First-principles data

With r²SCAN, we obtain for Ni3Sr4H12 (#229) (remark: the magnetic order is undecided) a net moment per formula unit of 0.02 μB.
With r²SCAN, we obtain for AgLi2AsS4 (#82) a total magnetic moment of 0.00 μB/formula unit.
Calculations on Co4Ni3Ir (P2/m) with GGA-PBEsol (remark: another spin order may be lower) yield a total magnetic moment of 8.79 μB/formula unit.
Calculations on Ti3O5 (#12) with r2SCAN+rVV10 yield a magnetic moment per formula unit of 0.00 μB.
Calculations on FeCo (#164) with LDA (remark: not the ground state) yield a total magnetic moment of 3.56 μB/formula unit.
Calculations on perovskite CuSeO3 with r2SCAN+U yield a total spin moment of 1.0 μB per formula unit.
With r²SCAN, we obtain for Na2Al2Si3O10·2H2O (Fdd2) a total magnetic moment of 0.00 μB/formula unit.
Calculations on MoMnFeZn (F-43m) with TM (remark: another spin order may be lower) yield a magnetic moment of 0.93 μB/formula unit.
With r2SCAN+U, we obtain for CrAlK2F6 (#225) a total spin moment of 5.0 μB/formula unit.
Calculations on CaNi3ZnAl (P-62m) with r²SCAN yield a net magnetic moment per formula unit of 0.00 μB.
With optB88-vdW, we obtain for Ni4Pt4RuFe (#99) (remark: another spin order may be lower) a magnetic moment per formula unit of 5.88 μB.
Calculations on VGaTi3Se8 (#160) with rMS-RPBEl yield a magnetic moment of 2.00 μB per formula unit.
With r²SCAN, we obtain for FeB2 (#62) a magnetic moment of 0.00 μB per formula unit.
With r²SCAN, we obtain for InHgPSe (#31) a magnetic moment per formula unit of 0.00 μB.
With r²SCAN, we obtain for MgSnAs2O8 (#12) a net magnetic moment per formula unit of 0.00 μB.
With r²SCAN, we obtain for Gd2HgO4 (P-3m1) a net moment per formula unit of 0.00 μB.
Calculations on Ni14FeTi (#123) with r²SCAN yield a total spin moment of 11.29 μB/formula unit.
Calculations on Pa2RbCsTe6 (#225) with r²SCAN yield a magnetic moment of 0.00 μB/formula unit.
Calculations on Al2BaTeBr6 (#1) with r2SCAN+rVV10 yield a magnetic moment per formula unit of 0.00 μB.
With r2SCAN+U, we obtain for low-temperature clinopyroxene VLiSi2O6 a magnetic moment of 0.00 μB per formula unit.
Calculations on rutile VO2 (#136) with HSEsol yield a magnetic moment of 1.00 μB/formula unit.
With r²SCAN, we obtain for Ni9ScLa2 (#166) a total magnetic moment of 0.00 μB per formula unit.
With HSEsol, we obtain for MgTlLiTe2 (#119) a net magnetic moment per formula unit of 0.00 μB.
With r2SCAN+rVV10, we obtain for BaCHF2 (#2) a total spin moment of 0.00 μB/formula unit.